Computed values

## AgCd$_{2}$AlSe$_{4}$ [I$\bar{4}$2m]
r²SCAN results
magnetic moment: 0.00 μB per formula unit

## Gd$_{3}$Ni$_{6}$Si$_{2}$ [Im$\bar{3}$m]
PBE+U results
remark: other calculations of this phase find no net moment
magnetic moment: 21.29 μB per formula unit

## Tl$_{2}$SbAsO$_{6}$ [R3]
r²SCAN+rVV10 results
magnetic moment: 0.00 μB per formula unit

## MoMnPt$_{14}$ [P4/mmm]
r²SCAN results
magnetic moment: 0.00 μB per formula unit

## Li$_{2}$HfMoO$_{6}$ [Pc]
r²SCAN results
magnetic moment: 0.00 μB per formula unit

## BaCaTiO$_{4}$ [P2$_{1}$/c]
r²SCAN results
magnetic moment: 0.00 μB per formula unit

## ZnMo$_{3}$Se$_{4}$ [P1]
r²SCAN results
magnetic moment: 0.00 μB per formula unit

## Cr$_{4}$AlN$_{3}$ [P6$_{3}$/mmc]
PBEsol+SOC results
remark: another spin order may be lower
magnetic moment: 8.05 μB per formula unit